Computed values

With r2SCAN, we obtain for Ag₅CuSe₄ [Immm] a D(EF) of 0.42 per eV per atom. Calculations on Hf5NiRu4 [P4/mmm] with r2SCAN yield a D(EF) of 0.30 per eV per atom.